r2SCAN+rVV10 predicts that Bi1 Te1 (space group Fm-3m, #225) has a net moment of 0.00 μB per formula unit.